Crystal  Space group  System  Method  Os isomer shift relative to a ¹⁸⁹Ir source [mm/s]
CLu2Os2Si2  C2/m, No. 12  189Os Mössbauer spectrum  r²SCAN  -0.51